DFT results

## GaW$_3$ (space group Pm$\bar{3}$n, no. 223)
TM results
volume of the conventional unit cell (8 atoms): 122.2 Å³
volume per atom: 15.27 Å³

## W$_2$Te$_3$ (space group R$\bar{3}$, no. 148)
r2SCAN+rVV10 results
unit cell volume (hexagonal axes, Z = 9): 1140 Å³
volume per atom: 25.34 Å³

## ZnC$_2$Se$_2$ (space group Pc, no. 7)
LDA results
volume of the unit cell (10 atoms): 147.9 Å³

## GaAlCu$_2$S$_2$Se$_2$ (space group C2, no. 5)
r²SCAN results
cell volume V: 320.4 Å³
number of formula units Z: 2

## SnCsSb (space group P6$_3$mc, no. 186)
PBEsol results
conventional cell volume (Z = 2): 241.2 Å³
volume per atom: 40.19 Å³

## NiBaC$_2$ (space group I$\bar{4}$m2, no. 119)
PBEsol results
unit cell volume (8 atoms): 161.7 Å³
volume per atom: 20.21 Å³

## MoNbO$_5$ (space group Amm2, no. 38)
PBEsol results
unit-cell volume: 187.1 Å³
number of formula units Z: 2

## CsBaBr2Cl (space group Pnma)
PBE results
unit-cell volume (Z = 4): 820.0 Å³
volume per atom: 41.00 Å³

## NiBiLaGeO$_6$ (space group R3, no. 146)
r2SCAN+U results
cell volume V (hexagonal axes): 354.6 Å³
number of formula units Z: 3
volume per atom: 11.82 Å³

## SnCdGeO$_5$ (space group C2/c, no. 15)
r²SCAN results
unit-cell volume (32 atoms): 407.7 Å³

## Ni$_2$NaH$_3$S$_2$O$_{10}$ (space group C2/m, no. 12)
r2SCAN+U results
unit cell volume (Z = 2): 352.4 Å³
volume per atom: 9.790 Å³

## Al$_{10}$Ni$_2$ScHf (space group I4/mmm, no. 139)
PBEsol results
unit cell volume (Z = 2): 444.6 Å³
volume per atom: 15.88 Å³

## CNTS (space group I$\bar{4}$, no. 82)
r²SCAN results
volume of the unit cell (Z = 2): 304.6 Å³

## 3R-tantalum(IV) selenide (space group R3m, no. 160)
rev-vdW-DF2 results
unit cell volume (hexagonal axes): 201.9 Å³
number of atoms in the cell: 9

## V3FeO6 (space group R3)
HSE06 results
volume of the conventional unit cell (hexagonal axes): 304.9 Å³
number of formula units Z: 3
volume per atom: 10.16 Å³

## Co$_7$Fe (space group Cmm2, no. 35)
EAM (force field) results
cell volume: 178.4 Å³
number of formula units Z: 2
volume per atom: 11.15 Å³

## Ag$_2$CuLiCl$_4$ (space group Amm2, no. 38)
r²SCAN results
unit cell volume (16 atoms): 364.6 Å³

## ZnPt$_6$Ba$_2$P (space group R$\bar{3}$m, no. 166)
r²SCAN results
unit cell volume (hexagonal axes, Z = 3): 633.9 Å³

## La3Ti4O12 (space group Pnma)
r2SCAN+U results
unit cell volume (76 atoms): 940.1 Å³

## Hg$_4$CdZnS$_2$Se$_4$ (space group Cm, no. 8)
vdW-DF2 results
unit cell volume: 737.8 Å³
number of formula units Z: 2
volume per atom: 30.74 Å³

## Hg$_3$CdS$_2$Se$_2$ (space group P3m1, no. 156)
PBEsol results
cell volume: 216.5 Å³
number of formula units Z: 1

## gallium(III) antimonide (space group Cmcm, no. 63)
PBEsol results
conventional cell volume (8 atoms): 182.2 Å³

## Zn$_2$Ag$_4$Y$_3$ (space group C2/m, no. 12)
r²SCAN results
unit cell volume: 382.0 Å³
number of atoms in the cell: 18

## CuPt$_3$Y$_2$ (space group P6$_3$/mmc, no. 194)
r²SCAN results
cell volume V: 216.7 Å³
number of formula units Z: 2

## HfCuIn (space group P63mc)
PBEsol results
volume of the conventional unit cell: 108.7 Å³
number of formula units Z: 2

## Rh$_2$Al$_2$WNb (space group Imm2, no. 44)
HSEsol results
cell volume: 172.2 Å³
number of atoms in the cell: 12

## TiMo2RuN2 (space group Imm2)
PBEsol results
unit-cell volume: 138.3 Å³
number of atoms in the cell: 12
volume per atom: 11.53 Å³

## ordered WNbSi$_{1.5}$Ge$_{0.5}$ (space group Pmm2, no. 25)
PET-OMAD-S (machine-learned potential) results
cell volume: 123.3 Å³
number of atoms in the cell: 8

## W$_2$Ta$_4$CN$_5$ (space group Pm, no. 6)
PBE results
conventional cell volume (Z = 1): 137.2 Å³
volume per atom: 11.44 Å³

## SnCs$_3$F$_5$ (space group Pm, no. 6)
r²SCAN results
unit cell volume: 225.3 Å³
number of formula units Z: 1

## SnZn$_3$Te$_4$ (space group P4/mmm, no. 123)
r²SCAN results
unit cell volume: 205.8 Å³
number of atoms in the cell: 8

## Au$_2$PtMg$_3$ (space group P4/mmm, no. 123)
PET-OMAD-S (machine-learned potential) results
volume of the unit cell (Z = 1): 99.45 Å³